First-principles data

formula & space group & functional & remark & result & lab value \\
\hline
La2Pt4ZnAl3 & P-4m2 & r²SCAN & elastically unstable & volumetric mass density 10.3 g/cm3 & - \\
Pd$_{2}$Zn & Pnma & r²SCAN & - & volumetric mass density 10.73 g/cm3; formation energy with respect to competing phases -22 meV atom⁻¹; atomisation energy per atom 3.69 eV/atom; total DOS at the Fermi energy 0.23 per eV per atom & - \\
trizirconium tetranitride & C2/m & r²SCAN & - & volumetric mass density 5.75 g/cm3; formation energy with respect to competing phases 13 meV atom⁻¹; atomisation energy per atom 6.97 eV/atom & Zr3N4 (phase not stated): density 5.9 g/cm³ \\
PtCuPSe$_{2}$ & Cmc2$_{1}$ & r²SCAN & - & volumetric mass density 8.026 g/cm3; ⟨d$_{NN}$⟩ 2.341 Å; cell parameter a 3.805 Å; unit cell dimension b 16.40 Å; cell length c 5.935 Å; mean Se-site bond distance (CN = 4) 2.427 Å & - \\
ScB$_{3}$N$_{4}$ & Amm2 & r²SCAN & - & volumetric mass density 3.417 g/cm3; ⟨d$_{NN}$⟩ 1.598 Å; cell parameter a 2.733 Å; unit cell dimension b 6.658 Å; cell length c 7.128 Å; mean Sc-site bond distance (CN = 4) 1.985 Å & - \\
1T-silicon ditelluride & P$\bar{3}$m1 & vdW-DF3-opt2 & - & volumetric mass density 5.73 g/cm3; formation energy with respect to competing phases 69 meV atom⁻¹; total DOS at the Fermi energy 0.58 per eV per atom & SiTe2 (CdI2 type, P-3m1): density 4.39 g/cm³ (pycnometry) \\
NdNiC$_{2}$ & Amm2 & r²SCAN & - & volumetric mass density 7.12 g/cm3; formation energy with respect to competing phases -66 meV atom⁻¹; total DOS at the Fermi energy 0.38 per eV per atom & - \\
LuMgTiH$_{7}$ & P$\bar{1}$ & r2SCAN+rVV10 & - & volumetric mass density 5.16 g/cm3; formation energy with respect to competing phases 52 meV atom⁻¹; atomisation energy per atom 3.25 eV/atom; total DOS at the Fermi energy 0.09 per eV per atom & - \\
Ba$_{3}$Ta$_{2}$O$_{8}$ & R$\bar{3}$m & r²SCAN & - & volumetric mass density 6.59 g/cm3; formation energy with respect to competing phases 51 meV atom⁻¹; atomisation energy per atom 6.68 eV/atom & - \\
Rh5IrSe8 & P2 & r²SCAN & - & volumetric mass density 8.53 g/cm3; formation energy with respect to competing phases 19 meV atom⁻¹; atomisation energy per atom 4.36 eV/atom; total DOS at the Fermi energy 0.26 per eV per atom & - \\
Mn$_{2}$Co$_{3}$Ga & Cmmm & r²SCAN & - & volumetric mass density 8.36 g/cm3; formation energy with respect to competing phases 45 meV atom⁻¹; atomisation energy per atom 4.08 eV/atom; total DOS at the Fermi energy 0.43 per eV per atom & - \\
In$_{2}$O(PO$_{4}$) & P$\bar{1}$ & r2SCAN+rVV10 & - & volumetric mass density 5.72 g/cm3; formation energy with respect to competing phases -22 meV atom⁻¹; atomisation energy per atom 5.04 eV/atom & - \\
glassy La$_{0.39}$Hf$_{0.33}$Zr$_{0.28}$O$_{0.847}$N$_{0.639}$ & - & r2SCAN+rVV10 & a learned potential made the glass & specific mass 7.08 g/cm3 & - \\
scandium sesquiselenide & Pnma & r2SCAN+rVV10 & - & volumetric mass density 4.82 g/cm3; formation energy with respect to competing phases 93 meV atom⁻¹; atomisation energy per atom 5.19 eV/atom & Sc2Se3 (Fddd): cohesive energy 4.91 eV per atom (heats of formation); Sc2Se3 (Sc2S3 type, orthorhombic, Fddd): density 4.55 g/cm³ (298 K) \\
Na2BaO & I4/mmm & r²SCAN & - & volumetric mass density 2.86 g/cm3; formation energy with respect to competing phases 46 meV atom⁻¹; atomisation energy per atom 3.09 eV/atom; total DOS at the Fermi energy 0.22 per eV per atom & - \\
KCu$_{4}$As$_{2}$ & R$\bar{3}$m & r2SCAN+rVV10 & - & volumetric mass density 6.01 g/cm3; formation energy with respect to competing phases -15 meV atom⁻¹; atomisation energy per atom 3.59 eV/atom; total DOS at the Fermi energy 0.28 per eV per atom & - \\